First-principles data

tetragonal Nb2Si [I4/mcm, tetragonal] | PBEsol with the coupling to phonons | electronic specific heat coefficient γ 5.87 mJ/(mol K²)
Ta2AlC MAX phase [P63/mmc] | DFT (r2SCAN) | net magnetization 0.00 μB/atom